1. spinel Rh2CdO4: DD-r2SCANH with spin-orbit coupling excess of the least direct gap over the band gap by DD-r2SCANH 0.00 eV
2. Sb2OSeS in C2/m: DD-r2SCANH with spin-orbit coupling excess of the least direct gap over the band gap by DD-r2SCANH 0.00 eV